Simulation summary

| formula | space group | case | method | remark | result | measured |
|---|---|---|---|---|---|---|
| orthorhombic Al5Rh2Sr | Immm, No. 71 | - | r2SCAN | - | average Bader charge of Sr 1.36 e; average Bader charge of Rh -3.97 e; average Bader charge of Al 1.32 e | - |
| PbFe(BO3)2 | R-3 | - | r2SCAN+U | - | onset of interband transitions 1.25 eV; αs (opaque sample) 77 %; T_vis of a 10 nm film 60 %; width of the photon-energy range with hyperbolic dispersion 0.00 eV; mean interband ε″ (800–2500 nm) 1.0 | - |
| rhombohedral InPSZn | R3m, No. 160 | vanadium substitutional on zinc | r2SCAN with HSE06 band edges | - | (+/0) thermodynamic transition level above the valence band edge 0.76 eV; (+/0) thermodynamic transition level below the conduction band edge 0.94 eV | - |
| Gd3NpO4Br4 | Amm2 | - | r2SCAN+rVV10 | - | E_hull 0.0 meV atom⁻¹; energy of cohesion 6.07 eV/atom; ρ 7.46 g/cc; ΔHf (incl. SOC) -3.123 eV/atom | - |
| orthorhombic Ca2Ga2In | Cmmm, No. 65 | - | r2SCAN | - | worst-axis resistivity scaling figure of merit ρ0 × λ 16.3 ×10⁻¹⁶ Ω m² | - |
| rhombohedral Cs8F3H5 | R-3m, No. 166 | - | r2SCAN+rVV10 | - | principal EFG component Vzz at the F site 0.051 ×10²¹ V/m²; fluorine electric field gradient (EFG) asymmetry parameter 0.22 | - |
| orthorhombic LaMg4Ni | Pmma, No. 51 | - | r2SCAN | - | orbital-resolved DOS at EF for La 5d (eV⁻¹ per La atom) 1.58; orbital-resolved DOS at EF for La 4f (eV⁻¹ per La atom) 0.11; orbital-resolved DOS at EF for Ni 3d (eV⁻¹ per Ni atom) 0.48 | - |
| rhombohedral PrTe2Tl(10-14) surface | R-3m, No. 166 | outermost layer Te, subsurface TlPr, from the bulk band edges | r2SCAN+rVV10 | 4f levels left out | surface IP 4.16 eV | - |
| Bi2(O2)F6 | P21/c | - | r2SCAN | - | occupation n_2p per F atom 5.6; occupied F 2p band center relative to the valence band maximum -2.71 eV | - |
| Eu2MgNpO6 | C2/m | - | r2SCAN+U | - | worst-axis resistivity scaling figure of merit ρ0 × λ 91.6 ×10⁻¹⁶ Ω m²; charge-current spin polarization Pj 100 % | - |
| K2CdGeSe4 | I-4 | - | PBEsol | - | frequency of the lowest Γ-point optical mode (negative values denote imaginary frequencies) 34.36 1/cm; ⟨ε∞⟩ 5.577; n∞ (orientational average) 2.362; optical birefringence (extraordinary minus ordinary) -0.112 | - |
| rhombohedral AlCuLaPd | R3m, No. 160 | - | r2SCAN | - | intraband plasma frequency 4.93 eV; rms Fermi velocity ⟨v_F²⟩^(1/2) 5.53 ×10⁵ m/s; ρλ 12.8 ×10⁻¹⁶ Ω m²; minimum plasma energy ħω_p 3.12 eV; highest plasma frequency ωp in any direction 5.62 eV; ρλ along the most favorable axis 10.2 ×10⁻¹⁶ Ω m² | - |
| tetragonal CuGaO3SSr2 | P4/nmm, No. 129 | - | r2SCAN | - | principal EFG component Vzz at the Cu site -0.027 ×10²¹ V/m²; copper electric field gradient (EFG) asymmetry parameter 0.00; unsigned quadrupole coupling constant (QCC) of Cu 0.145 MHz; highest NQR transition frequency for Cu 0.072 MHz; principal EFG component Vzz at the Ga site 1.76 ×10²¹ V/m²; gallium electric field gradient (EFG) asymmetry parameter 0.00 | - |
| tetragonal Al3RhSr | P4/nmm, No. 129 | - | r2SCAN | - | R(450 nm) 52 %; R(550 nm) 57 %; R(633 nm) 55 %; R(650 nm) 55 % | - |
| tetragonal LiNSTh | P4/nmm, No. 129 | - | r2SCAN | - | valence-band separation Ev1 − Ev2 0.64 eV | - |
| zinc-blende CdTe | F-43m | Cl on Te's site next to a vacancy of Cd | HSE06 | - | μ_spin(q = +1) 0 μB; μ_spin(q = -1) 0 μB | - |
| orthorhombic CN2Nb3 | Amm2, No. 38 | - | HSE06 | - | electronic DOS in a window of about ±0.2 eV centered on the Fermi energy 0.174 states/eV per atom; VRH shear modulus G 175.7 GPa; polycrystalline Young's modulus (Hill) 441.2 GPa; Poisson's ratio (Voigt–Reuss–Hill average) 0.256; longitudinal wave velocity of the polycrystalline aggregate 8.354 km/s; vt (polycrystal) 4.787 km/s | - |
| R-3m Sb (0001) on an I4/mmm WSi2 (001) substrate | - | - | r2SCAN+rVV10 | - | ideal work of separation (W_sep) 1.22 J/m^2; minimum distance across the interface d_min 2.58 Å; CPD -0.09 eV | - |
| CoPSe | Pca21 | - | r2SCAN | - | E_hull 22 meV atom⁻¹; energy of cohesion 4.00 eV/atom; ρ 6.43 g/cc | CoPSe (pyrite type, high-pressure modification, Pa-3): density = 6.29 g/cm³ (298 K, X-ray density) |
| monoclinic HfO2 | P21/c | C on O's site, site 4e at 0.43 0.17 0.66, in the growth that favours it most | r2SCAN with HSE06 band edges | - | formation energy in the +4 charge state with the Fermi level at the valence band maximum -5.82 eV; formation energy in the +3 charge state with the Fermi level at the valence band maximum -3.64 eV; formation energy in the +1 charge state with the Fermi level at the valence band maximum 1.83 eV; formation energy in the -1 charge state with the Fermi level at the valence band maximum 7.75 eV | - |
| monoclinic Ba2Co2LaO8Ta | P2/m, No. 10 | - | r2SCAN+U | - | E_hull 16 meV atom⁻¹; ρ 7.26 g/cc; ΔHf (incl. SOC) -2.826 eV/atom | - |
| tetragonal MnPt4 | I4/m, No. 87 | - | r2SCAN | - | √⟨u²⟩ per Cartesian component for Mn at 298 K 0.075 Å; √⟨u²⟩ per Cartesian component for Pt at 298 K 0.069 Å | - |
| Mn4N | Pm-3m | +3% biaxial strain in the (110) plane | LDA | - | calculated band-gap energy 0.00 eV | - |
| hexagonal ordered Ba0.5Sr0.5Pd2Sn | P-6m2, No. 187 | - | r2SCAN | - | intraband plasma frequency 5.54 eV; rms Fermi velocity ⟨v_F²⟩^(1/2) 7.42 ×10⁵ m/s; ρλ 13.0 ×10⁻¹⁶ Ω m²; minimum plasma energy ħω_p 1.49 eV; highest plasma frequency ωp in any direction 6.70 eV; ρλ along the most favorable axis 9.02 ×10⁻¹⁶ Ω m² | - |